Calculated properties

Q: What does r²SCAN give for CsMn(SCN)3 (P21/c)?
A: The electron density of states mass is 11 m_e, the effective density of conduction states at 300 K is 9.6e+20 per cm³, the distance to the next conduction band of its spin is 0.00 eV, the hole density of states mass is 12 m_e, the effective density of valence states at 300 K is 1e+21 per cm³ and the distance to the next valence band of its spin is 0.00 eV.

Q: What does r²SCAN give for Ti5TaFe4 (P4/mmm)?
A: The permittivity at 633 nm (ε1) is 13 and the permittivity at 633 nm (ε2) is 34.